Calculated properties

[r²SCAN+rVV10] CsSCN (Pnma): electron effective mass along the a axis = 0.70 m0, conduction-band effective mass along c = 0.80 m0, b-axis electron effective mass = 4.2 m0
[r²SCAN+U] Zn2NiIrO6 (P21/c): conduction-band effective mass 8° off the bc-plane normal = 2.5 m0, b-axis electron effective mass = 4.2 m0, me* (8° from [001]) = 4.9 m0
[r²SCAN] Ca2GeO4 (Fddd): b-axis electron effective mass = 0.41 m0, electron effective mass along the a axis = 0.44 m0, conduction-band effective mass along c = 0.49 m0
[r²SCAN+U] Sr4FeNbO8 (Cmmm): electron effective mass along the a axis = 0.70 m0, conduction-band effective mass along c = 3.2 m0